Simulation summary

tetragonal Al7U4Si5 (space group I4/mmm) by r²SCAN -> max. atomic-sphere spin moment m_s 1.94 Bohr magnetons, ΔE (lowest non-altermagnetic order minus lowest altermagnetic order) -23 meV per magnetic atom